First-principles data

compound	space group	method	result
As2 Ge1 S1 Te3	Imm2	PBE	cell volume V (14 atoms) 389.3 Å³
Bi2 Ca2 I2 Te1	R-3m	HSE06+D3	cell volume V (hexagonal axes) 737.3 Å³; number of formula units Z 3
W4SeTe7	Pm	rev-vdW-DF2	cell volume V 298.7 Å³; number of formula units Z 1
RuSn	Pm-3m	PBEsol	cell volume V 32.69 Å³; number of formula units Z 1; volume per atom 16.34 Å³
Te (tellurium)	Pm-3m	OFR2	cell volume V 31.36 Å³; number of atoms in the cell 1; volume per atom 31.36 Å³
Cd4HgSTe4	Imm2	PET-MAD-S 1.6 (machine-learned potential)	cell volume V (20 atoms) 662.9 Å³
Pd2 Sn2 Sr1	P4/nmm	HISS	cell volume V 231.4 Å³; number of formula units Z 2; volume per atom 23.14 Å³
Al1 Ca1 Cs1 F6	F-43m	PBE	cell volume V 593.3 Å³; number of formula units Z 4
Ti2SnC MAX phase	P63/mmc	vdW-DF2	cell volume V 128.2 Å³; number of atoms in the cell 8
Al4 C4 Ca3 Mg3 O4	R-3m	HSE06	cell volume V (hexagonal axes, 54 atoms) 646.4 Å³
MoGeAs	P4/nmm	MACE-MPA-0 (machine-learned potential)	cell volume V 99.58 Å³; number of atoms in the cell 6; volume per atom 16.60 Å³
C1 Si1 V3	Cmcm	PET-MAD-S 1.6 (machine-learned potential)	cell volume V 230.0 Å³; number of atoms in the cell 20; volume per atom 11.50 Å³
CsSr3GeCl3	Pm-3m	HSEsol	cell volume V 256.4 Å³; number of formula units Z 1
hexagonal terbium hydroxide	-	r2SCAN	cell volume V (14 atoms) 121.4 Å³; volume per atom 8.670 Å³
ZnHfN2	P3m1	PBEsol	cell volume V (4 atoms) 47.52 Å³
As1 Cu1 Ga2 Se2	I-4m2	r2SCAN+rVV10	cell volume V (Z = 2) 262.4 Å³
half-Heusler LiCdAs	F-43m	r2SCAN+rVV10	cell volume V 245.5 Å³; number of atoms in the cell 12; volume per atom 20.46 Å³
PbSi2C3	I-4m2	PBEsol	cell volume V 150.5 Å³; number of formula units Z 2
AlPN2	P-4m2	TPSS	cell volume V (8 atoms) 86.30 Å³
Sb2S3 (antimony sulfide)	R-3m	PET-MAD-S 1.6+D3(BJ) (machine-learned potential)	cell volume V (hexagonal axes, Z = 3) 360.4 Å³
Bi3 Cs1 Se5	Pnma	RPBE	cell volume V (Z = 4) 1309 Å³
Ta2V2GeSi	P4mm	r2SCAN-L	cell volume V 89.58 Å³; number of formula units Z 1
zinc-blende beryllium sulfide	-	PBE	cell volume V 116.7 Å³; number of atoms in the cell 8
RbNa2Li3P2	R-3m	PBEsol+D3	cell volume V (hexagonal axes, 24 atoms) 532.4 Å³; volume per atom 22.19 Å³